Computed values

Crystal & Space group & Functional & Result \\
\hline
rhombohedral LiRuO3 & R-3 & vdW-DF3-opt2 & unit cell volume (hexagonal axes, 30 atoms) 317.1 Å³ \\
CsKAgF5 & Pmmm & PET-MAD-S 1.6 (machine-learned potential) & unit cell volume 159.4 Å³; number of atoms in the cell 8 \\
orthorhombic Re2S2TeSe & Imm2 & LAK & unit cell volume 508.2 Å³; number of formula units Z 4 \\
face-centered cubic gold & - & PET-OMat-S (machine-learned potential) & unit cell volume 71.76 Å³; number of atoms in the cell 4 \\
CsGaS2-mC16 & - & DFT-PBEsol & unit cell volume (16 atoms) 483.7 Å³ \\
InAl2P3 & Cc & DFT-HSE06 & unit cell volume (24 atoms) 529.2 Å³ \\
rhombohedral Al3V3O8 & R-3m & r2SCAN+U & unit cell volume (hexagonal axes, Z = 3) 412.0 Å³ \\
trigonal Ca2PbI6 & P-31m & rev-vdW-DF2 & unit cell volume (Z = 1) 368.2 Å³ \\